Calculated properties

r²SCAN with HSE06 band edges gives C on N's site in SrSiN2 in P21/c (site 4e at 0.28 0.73 0.12) a free-to-bound emission linewidth at 300 K (electron capture in charge state 0) of 0.59 eV.
r²SCAN with HSE06 band edges gives substitutional Mg on the Y site in y-Y2Si2O7 (remark: further charges may be stable) a free-to-bound emission linewidth at 300 K (electron capture in charge state 0) of 0.79 eV.
r²SCAN with HSE06 band edges predicts that an O-site vacancy in rhombohedral Y6SeO12 in R-3 (frac. coords [0.04, 0.18, 0.89], Wyckoff symbol 18f) (remark: further charges may be stable) has a free-to-bound emission linewidth at 300 K (electron capture in charge state +1) of 0.69 eV.
r²SCAN with HSE06 band edges predicts that a Sn-on-Zn antisite defect in tetragonal ordered ZnSn0.5Si0.5P2 in I-4 (on the 2a site, fractional coordinates 0, 0, 0) has an emission FWHM at 300 K for hole capture in charge state +1 of 0.28 eV.
r²SCAN with HSE06 band edges gives a vanadium-on-Zn antisite defect in orthorhombic VZn2N3 in Cmc2_1 (remark: further charges may be stable) a free-to-bound emission linewidth at 300 K (electron capture in charge state +3) of 0.38 eV.
r²SCAN+rVV10 with HSE06 band edges gives Cl on O's site in SrBi2O4 in C2/m (site 4i at 0.21 0 0.85) (remark: further charges may be stable) an emission FWHM at 300 K for hole capture in charge state -1 of 0.52 eV.
r²SCAN with HSE06 band edges predicts that substitutional Ge on the S site in zinc-blende ZnS has a free-to-bound emission linewidth at 300 K (electron capture in charge state +1) of 0.40 eV.
HSE06 gives Cl on O's site in R-Nb2O5 in C2/m (site 4i at 0.15 0 0.51) (remark: further charges may be stable) an emission FWHM at 300 K for hole capture in charge state 0 of 0.48 eV.
r²SCAN with HSE06 band edges predicts that V on Mg's site in CuMg2AlSe4 in I-42m (remark: further charges may be stable) has an emission FWHM at 300 K for hole capture in charge state 0 of 0.33 eV.
r²SCAN with HSE06 band edges predicts that Sb on Ge's site in Cu2CdGeTe2S2 in C2 has an emission FWHM at 300 K for hole capture in charge state 0 of 0.21 eV.
r²SCAN with HSE06 band edges predicts that Ti on Nb's site in ferroelectric LiNbO3 in R3c (remark: further charges may be stable) has a free-to-bound emission linewidth at 300 K (electron capture in charge state 0) of 0.71 eV.
r²SCAN+rVV10 with HSE06 band edges predicts that a Te-site vacancy in trigonal CuYTe2 in P3m1 (on the 1b lattice site, (x, y, z) = (1/3, 2/3, 0.75)) (remark: further charges may be stable) has a free-to-bound emission linewidth at 300 K (electron capture in charge state +2) of 0.28 eV.
r²SCAN with HSE06 band edges predicts that substitutional N on the O site in orthorhombic Mg2SeO3F2 in Pnma (crystallographic site 4c, frac. coords. [0.16, 0.25, 0.1]) has a free-to-bound emission linewidth at 300 K (electron capture in charge state 0) of 0.66 eV.
r²SCAN with HSE06 band edges gives substitutional F on the O site in corundum-type Ta2Mg4O9 (Wyck. 6f, x/a = 0.29, y/b = 0, z/c = 0.25) an emission FWHM at 300 K for hole capture in charge state 0 of 0.76 eV.
r²SCAN with HSE06 band edges predicts that a Se-on-Cd antisite defect in orthorhombic Be2CdSe3 in Fdd2 (remark: further charges may be stable) has an emission FWHM at 300 K for hole capture in charge state -2 of 0.37 eV.
HSE06 gives a Zn-site vacancy in tetragonal ordered Mg0.5Zn0.5Se in P-4m2 a free-to-bound emission linewidth at 300 K (electron capture in charge state -1) of 0.38 eV.
r²SCAN with HSE06 band edges gives substitutional F on the O site in α-Li3BO3 (4e (0.47, 0.14, 0.4)) an emission FWHM at 300 K for hole capture in charge state -1 of 1.13 eV.
DD-RSH-CAM gives Gd on In's site in ZnInGaO4 in R3m a free-to-bound emission linewidth at 300 K (electron capture in charge state +1) of 0.66 eV.
r²SCAN with HSE06 band edges gives substitutional Fe on the Li site in tetragonal Li8N2Se in I4_1md (on the 4a site, fractional coordinates 0, 0, 0.42) an emission FWHM at 300 K for hole capture in charge state 0 of 0.48 eV.
r²SCAN+rVV10 with HSE06 band edges predicts that interstitial Zr in tetragonal ZrOTe in P4/nmm (remark: further charges may be stable) has a free-to-bound emission linewidth at 300 K (electron capture in charge state +3) of 0.21 eV.
r²SCAN+rVV10 with HSE06 band edges gives Sc vacancy in Sc3GaTe6 in Cmc21 (site 8b at 0.18 0.4 0.11) an emission FWHM at 300 K for hole capture in charge state -2 of 0.24 eV.
r²SCAN with HSE06 band edges predicts that substitutional Zr on the Lu site in triclinic GaLu5S9 in P-1 (on the 2i (0.36, 0.16, 0.77) site) (remark: further charges may be stable) has an emission FWHM at 300 K for hole capture in charge state 0 of 0.36 eV.
r²SCAN with HSE06 band edges predicts that Zn vacancy in NaZnPO4 in P21/c has a free-to-bound emission linewidth at 300 K (electron capture in charge state -1) of 0.80 eV.
r²SCAN with HSE06 band edges predicts that substitutional H on the O site in ordered Hf0.5Zr0.5O2 in P2_1 (on the 2a site, fractional coordinates 0.43, 0.14, 0.37) (remark: further charges may be stable) has an emission FWHM at 300 K for hole capture in charge state 0 of 0.63 eV.